r²SCAN run on Os2PrSi2 (I4/mmm) finished: EPC constant λ = 0.29, proportion of the total e-ph coupling strength λ carried by the three lowest-lying branches = 31 %, SC transition temperature with 4f magnetism ignored = 0.00 K, T_c (anisotropic gap, no 4f moments) = 0.00 K, electronic specific heat coefficient γ including electron-phonon enhancement = 7.0 mJ/(K² mol of formula units), total DOS at the Fermi level (both spins) = 0.46 per eV per atom
r²SCAN run on GaTi4N2 (Cmcm) finished: EPC constant λ = 0.31, proportion of the total e-ph coupling strength λ carried by the three lowest-lying branches = 16 %, superconducting T_c = 0.00 K, anisotropic superconducting transition temperature = 0.00 K, electronic specific heat coefficient γ including electron-phonon enhancement = 9.8 mJ/(K² mol of formula units), total DOS at the Fermi level (both spins) = 0.45 per eV per atom
r²SCAN run on CdZr2 (I4/mmm) finished: EPC constant λ = 0.66, proportion of the total e-ph coupling strength λ carried by the three lowest-lying branches = 37 %, superconducting T_c = 3.1 K, anisotropic superconducting transition temperature = 3.8 K, McMillan T_c = 3.4 K, T_c^AD = 3.5 K
PBEsol+SOC run on Ti7TaC8 (Fm-3m) finished: EPC constant λ = 0.29, proportion of the total e-ph coupling strength λ carried by the three lowest-lying branches = 11 %, superconducting T_c = 0.00 K, anisotropic superconducting transition temperature = 0.00 K, electronic specific heat coefficient γ including electron-phonon enhancement = 9.2 mJ/(K² mol of formula units), total DOS at the Fermi level (both spins) = 0.19 per eV per atom
r²SCAN run on RuY3 (Pnma) finished: EPC constant λ = 0.37, proportion of the total e-ph coupling strength λ carried by the three lowest-lying branches = 17 %, superconducting T_c = 0.11 K, anisotropic superconducting transition temperature = 0.10 K, McMillan T_c = 0.12 K, T_c^AD = 0.12 K
PBEsol+SOC run on Heusler Cu2HfAl (Fm-3m) finished: EPC constant λ = 0.33, proportion of the total e-ph coupling strength λ carried by the three lowest-lying branches = 60 %, superconducting T_c = 0.00 K, anisotropic superconducting transition temperature = 0.00 K, electronic specific heat coefficient γ including electron-phonon enhancement = 3.9 mJ/(K² mol of formula units), total DOS at the Fermi level (both spins) = 0.31 per eV per atom
r²SCAN run on ZrHfC2 (P4/mmm) finished: EPC constant λ = 0.19, proportion of the total e-ph coupling strength λ carried by the three lowest-lying branches = 20 %, superconducting T_c = 0.00 K, anisotropic superconducting transition temperature = 0.00 K, electronic specific heat coefficient γ including electron-phonon enhancement = 1.3 mJ/(K² mol of formula units), total DOS at the Fermi level (both spins) = 0.12 per eV per atom
r²SCAN run on AlYSi (Cmcm) finished: EPC constant λ = 0.27, proportion of the total e-ph coupling strength λ carried by the three lowest-lying branches = 21 %, superconducting T_c = 0.00 K, anisotropic superconducting transition temperature = 0.00 K, electronic specific heat coefficient γ including electron-phonon enhancement = 2.5 mJ/(K² mol of formula units), total DOS at the Fermi level (both spins) = 0.28 per eV per atom